Calculated properties

Na2H2P2O6·6H2O (space group C2/c)
functional: r2SCAN+rVV10
u_rms(Na) along a at 298 K: 0.130 Å
square root of the b-axis mean-square displacement of Na at 298 K: 0.128 Å
rms displacement of Na along c at 298 K: 0.143 Å
u_rms(H) along a at 298 K: 0.183 Å
square root of the b-axis mean-square displacement of H at 298 K: 0.183 Å
rms displacement of H along c at 298 K: 0.180 Å

Nb2PtAu (space group I4/mmm)
functional: DFT (r2SCAN)
computed E_gap: 0.00 eV

TiSnSe4 (space group C2/m), sheet, 4 layers
functional: DFT (LDA)
average DOS within approximately ±0.2 eV of the Fermi level: 0.345 states/eV per atom

YOBr on Mo0.5W0.5Te2
functional: r2SCAN+rVV10
adhesion energy: 12.9 meV/Å²
d_interlayer: 3.74 Å
interface dipole energy: -0.0733 eV

Ti₂ZnGe₃(113) surface (space group Amm2, orthorhombic)
functional: DFT (r2SCAN)
surface energy: 1.30 J m-2

Mn₈Si (space group Fmm2, orthorhombic)
functional: DFT (r2SCAN)
density of states at the Fermi level: 0.65 per eV per atom

AgNiF₃ (space group R3̄c, rhombohedral)
functional: r2SCAN+U
occupation n_4d per Ag atom: 10
centroid of the occupied Ag 4d PDOS (E_VBM = 0): -0.40 eV
occupation n_3d per Ni atom: 8.1
centroid of the occupied Ni 3d PDOS (E_VBM = 0): -2.33 eV
occupation n_2p per F atom: 5.7
centroid of the occupied F 2p PDOS (E_VBM = 0): -3.76 eV

Ta₂TiN₃ (space group P6₃/mmc, hexagonal)
functional: hybrid DFT (HSE06)
V/N: 10.3 A^3/atom